Computed values

Calculations on monoclinic NaSn<sub>3</sub>Se<sub>6</sub> (P2<sub>1</sub>/m, No. 11) with r²SCAN yield a cell volume V (20 atoms) of 545.6 Å³. With LDA, we obtain for orthorhombic LaYCo (Immm, No. 71) a cell volume (Z = 4) of 289.5 Å³. With SevenNet-l3i5+D3(BJ) (machine-learned potential), we obtain for rhombohedral Na<sub>3</sub>LiCl<sub>3</sub>I (R3m, No. 160) a volume of the unit cell (hexagonal axes, 24 atoms) of 547.5 Å³ and a volume per atom of 22.81 Å³. With r²SCAN, we obtain for CdZn4Te5 (R3m) a cell volume V (hexagonal axes) of 895.5 Å³, a number of formula units Z of 3 and a volume per atom of 29.85 Å³. Calculations on half-Heusler LiCdAs (F-43m) with r²SCAN yield a cell volume V (12 atoms) of 247.4 Å³. Calculations on CuAu-I-type MnPd with PET-OMat-S (machine-learned potential) (remark: not the ground state) yield a unit cell volume of 30.36 Å³ and a number of atoms in the cell of 2. With r²SCAN, we obtain for Ba2PtCu (Amm2) a unit-cell volume (Z = 2) of 245.9 Å³. Calculations on orthorhombic yttrium scandate (YScO<sub>3</sub>) (Pnma, No. 62) with r²SCAN yield a volume of the unit cell (Z = 4) of 245.0 Å³ and a volume per atom of 12.25 Å³. With PBEsol, we obtain for Sr4Sb2S (I4/mmm) a volume of the conventional unit cell (14 atoms) of 501.3 Å³. With r2SCAN+rVV10, we obtain for L12 TiPt<sub>3</sub> (Pm-3m, No. 221) a cell volume V (Z = 1) of 59.66 Å³ and a volume per atom of 14.92 Å³. Calculations on Rb4CuCl5 (C2/m) with r2SCAN+rVV10 yield a conventional cell volume of 686.0 Å³ and a number of formula units Z of 2. With r2SCAN+rVV10, we obtain for Ni5PdAgBi (Amm2) a unit cell volume (Z = 2) of 213.3 Å³. Calculations on monoclinic MgCdHgZnTe<sub>4</sub> (C2, No. 5) with PBEsol+D3(BJ) yield a volume of the conventional unit cell of 496.4 Å³ and a number of formula units Z of 2. Calculations on Fe3Pt2PdNi6 (Pmm2) with HSE12s (remark: doubtful: the cell isn't fully relaxed) yield a volume of the conventional unit cell of 161.9 Å³, a number of formula units Z of 1 and a volume per atom of 13.49 Å³. Calculations on rhombohedral Hf<sub>2</sub>Pt<sub>2</sub>GeSn (R3m, No. 160) with r2SCAN+D3(BJ)-ATM yield a volume of the conventional unit cell (hexagonal axes) of 362.7 Å³ and a number of formula units Z of 3. With PET-MAD-S 1.6 (machine-learned potential), we obtain for tetragonal YLuB<sub>4</sub>C<sub>4</sub> (P4/m, No. 83) a unit cell volume (Z = 1) of 100.3 Å³. With WC, we obtain for α′-Ag<sub>3</sub>In (Pm-3m, No. 221) a unit-cell volume of 71.22 Å³ and a number of formula units Z of 1. With optB88-vdW, we obtain for trigonal K<sub>2</sub>SnSTe<sub>2</sub> (P3m1, No. 156) a unit cell volume (6 atoms) of 197.0 Å³. Calculations on monoclinic Fe<sub>2</sub>PtCo<sub>6</sub> (C2/m, No. 12) with EAM (force field) yield a unit cell volume of 206.2 Å³ and a number of formula units Z of 2. Calculations on 1T-Nb<sub>2</sub>CS<sub>2</sub> with LDA yield a unit cell volume (5 atoms) of 75.21 Å³. With r2SCAN+rVV10, we obtain for orthorhombic Ba<sub>2</sub>GeTe<sub>5</sub> (Pnma, No. 62) a volume of the unit cell (Z = 4) of 1135 Å³. With HSE06, we obtain for monoclinic Zn<sub>2</sub>SSe (Cm, No. 8) a volume of the conventional unit cell of 344.6 Å³ and a number of atoms in the cell of 16. Calculations on hexagonal Ca<sub>2</sub>ZrO<sub>3</sub> (P6<sub>3</sub>/mmc, No. 194) with r2SCAN+rVV10 yield a conventional cell volume of 153.2 Å³ and a number of formula units Z of 2. Calculations on trigonal In<sub>2</sub>AlP<sub>2</sub>As (P3m1, No. 156) with HSE06 yield a volume of the unit cell (Z = 2) of 296.2 Å³ and a volume per atom of 24.68 Å³.